Simulation summary

| crystal | symmetry | system | method | remark | defect formation energy E^f for a mid-gap Fermi level [eV] |
|---|---|---|---|---|---|
| BeGeAs2 | I-42d | Ge-on-As antisite, in the growth regime where the defect forms most readily | r2SCAN with HSE06 band edges | - | 0.62 |
| Co3InSnS2 | R-3m | Co vacancy, in the growth that favours it most | r2SCAN with HSE06 band edges | further charges may be stable | 1.07 |
| BiScTe3 | R3m | Bi monovacancy, in the growth regime where the defect forms most readily | r2SCAN+rVV10 with HSE06 band edges | - | -0.70 |
| cotunnite-type CaH2 | Pnma | In on Ca's site, in the growth that favours it most | r2SCAN with HSE06 band edges | further charges may be stable | 3.44 |
| 10H-silicon carbide | P3m1 | Al on the Si site, Wyckoff 1b, x = 1/3, y = 2/3, z = 0.1, at the chemical potential limit most favourable to the defect | r2SCAN with HSE06 band edges | further charges may be stable | 0.69 |
| AgTaS3 | Cmcm | N on the S site, 8f site at (0, 0.33, 0.57), most favorable growth conditions for the defect | r2SCAN with HSE06 band edges | - | 2.30 |
| ordered CuInSe1.5S0.5 | C2 | In-on-Cu antisite, in the growth regime where the defect forms most readily | r2SCAN with HSE06 band edges | further charges may be stable | 0.37 |
| 1:2 ordered perovskite barium magnesium niobate | - | N on the O site, Wyck. 3e, frac. coords 0.5 0 0, defect's lowest-energy growth limit | r2SCAN with HSE06 band edges | - | 1.70 |
| trigonal magnesium antimonide | - | interstitial Sb, in the growth regime where the defect forms most readily | r2SCAN+rVV10 with HSE06 band edges | - | 1.73 |
| BaYCuSe3 | Cmcm | Ba monovacancy, in the growth regime where the defect forms most readily | r2SCAN+rVV10 with HSE06 band edges | further charges may be stable | 0.11 |
| chalcopyrite-type zinc tin antimonide | - | Sb-on-Sn antisite, in the growth regime where the defect forms most readily | r2SCAN+rVV10 with HSE06 band edges | - | 0.71 |
| BiO2 (bismuth tetroxide) | C2/c | O monovacancy, 8f site at (0.09, 0.08, 0.98), in equilibrium with the host's decomposition products | r2SCAN with HSE06 band edges | further charges may be stable | 0.63 |
| orthorhombic-I zirconium oxide | Pbca | Zr monovacancy, in the growth regime where the defect forms most readily | r2SCAN with HSE06 band edges | further charges may be stable | 3.17 |
| CaBi6V4O20 | P-1 | N on the O site, 2i, frac. coords. 0.06 0.81 0.42, growth conditions minimizing the defect's E_form | r2SCAN with HSE06 band edges | - | 2.73 |
| NaLi3SiO4 | I41/a | Si vacancy, in the growth that favours it most | r2SCAN with HSE06 band edges | further charges may be stable | 3.97 |
| NaErO2 | C2/c | Er-on-Na antisite, Wyck. 4e, frac. coords 0 0.82 0.25, defect's lowest-energy growth limit | r2SCAN with HSE06 band edges | - | -1.06 |